First-principles data

At the r²SCAN level, BaSrPd<sub>2</sub>In<sub>2</sub> (space group P-3m1) shows a plasma energy of 4.40 eV, a √⟨v_F²⟩ of 6.15 ×10⁵ m/s, a product of resistivity and mean free path of 17.3 ×10⁻¹⁶ Ω m², a minimum plasma frequency of 2.60 eV, a maximum plasma frequency of 5.07 eV and a ρ<sub>0λ</sub> along the best axis of 13.6 ×10⁻¹⁶ Ω m².
At the r²SCAN level, Ca<sub>8</sub>Rh<sub>3</sub>Pt<sub>2</sub> (space group Cmmm) shows a plasma energy of 2.48 eV, a √⟨v_F²⟩ of 3.17 ×10⁵ m/s, a product of resistivity and mean free path of 28.3 ×10⁻¹⁶ Ω m², a minimum plasma frequency of 2.28 eV, a maximum plasma frequency of 2.64 eV and a ρ<sub>0λ</sub> along the best axis of 26.4 ×10⁻¹⁶ Ω m².
According to r²SCAN, Ta4AlB10 (space group P6/mmm) has a plasma energy of 6.08 eV, a √⟨v_F²⟩ of 7.72 ×10⁵ m/s, a product of resistivity and mean free path of 10.8 ×10⁻¹⁶ Ω m², a minimum plasma frequency of 5.02 eV, a maximum plasma frequency of 6.55 eV and a ρ<sub>0λ</sub> along the best axis of 9.17 ×10⁻¹⁶ Ω m².
At the r²SCAN level, V<sub>4</sub>Mo<sub>2</sub>Cr<sub>3</sub> (space group P-3m1) shows a plasma energy of 4.33 eV, a √⟨v_F²⟩ of 3.54 ×10⁵ m/s, a product of resistivity and mean free path of 10.4 ×10⁻¹⁶ Ω m², a minimum plasma frequency of 4.13 eV, a maximum plasma frequency of 4.42 eV and a ρ<sub>0λ</sub> along the best axis of 9.55 ×10⁻¹⁶ Ω m².